Simulation summary

Calculations on BaCaHfZrO6 [Pmmm] with PBEsol yield a cell volume of 140.6 Å³, a number of formula units Z of 1 and a volume per atom of 14.06 Å³.